First-principles data

ZnInAlSe4 [I-4] by r²SCAN + SOC → spin-orbit split-off energy 0.36 eV, valence-band spin splitting 0.00 meV, valence-band spin-splitting coefficient α 0.05 eV Å, conduction-band spin splitting 0.00 meV, CB spin-splitting coefficient α 0.07 eV Å
WTeO6 [Fm-3m] by r²SCAN + SOC → spin-orbit split-off energy 0.020 eV, valence-band spin splitting 0.00 meV, valence-band spin-splitting coefficient α 0.00 eV Å, conduction-band spin splitting 0.00 meV, CB spin-splitting coefficient α 0.00 eV Å
ZnBeSe2 [Pna21] by r²SCAN + SOC → spin-orbit split-off energy 0.40 eV, valence-band spin splitting 0.00 meV, conduction-band spin splitting 0.00 meV
CuSc5Se8 [F-43m] by r²SCAN + SOC → spin-orbit split-off energy 0.11 eV, valence-band spin splitting 0.00 meV, conduction-band spin splitting 0.00 meV